| formula | space group | system | functional | elastic tensor component C13 [GPa] | elastic tensor component C33 [GPa] | elastic tensor component C44 [GPa] | ν_VRH | aggregate compressional wave velocity VP [km s⁻¹] | aggregate shear-wave velocity VS [km s⁻¹] |
|---|---|---|---|---|---|---|---|---|---|
| K2PtC6N6 | P-31m | - | r²SCAN | 15.44 | 21.61 | 11.53 | 0.385 | 3.076 | 1.330 |
| KYS2 | No. 166 | cell parameters taken from KLaS2 | GGA-PBEsol | 10.23 | 47.69 | 18.15 | 0.175 | 4.469 | 2.804 |
| GeHfO3 | R3m | - | r²SCAN | 86.90 | 136.4 | 45.18 | 0.328 | 5.339 | 2.703 |
| Pb4CdS5 | No. 79 | - | GGA-PBEsol | 19.67 | 112.1 | 17.12 | 0.296 | 3.537 | 1.902 |
| MgCdZn2Se4 | No. 160 | - | GGA-PBEsol | 37.68 | 98.61 | 16.56 | 0.342 | 4.088 | 2.005 |
| ordered Mg0.5Cd0.5S | No. 115 | - | DFT-LDA | 55.28 | 71.35 | 25.84 | 0.371 | 4.885 | 2.213 |
| TaRhCoZn | No. 119 | - | HSE | 197.2 | 327.9 | 133.6 | 0.307 | 5.420 | 2.858 |
| TaAs2 | I4/mmm | - | GGA-PBEsol | 89.69 | 284.6 | 77.00 | 0.257 | 5.007 | 2.862 |
| ZnPbTe2 | No. 123 | - | GGA-PBEsol | 17.89 | 111.2 | 14.11 | 0.304 | 3.198 | 1.696 |
| MgZn5Te6 | No. 156 | - | GGA-PBEsol | 26.87 | 93.20 | 15.75 | 0.311 | 3.713 | 1.943 |
| CdHgZn2S4 | No. 160 | - | GGA-PBEsol | 47.41 | 123.5 | 19.69 | 0.349 | 4.250 | 2.049 |
| AgTlSe2 | R-3m | - | GGA-PBEsol | 54.88 | 86.82 | 28.08 | 0.353 | 3.325 | 1.584 |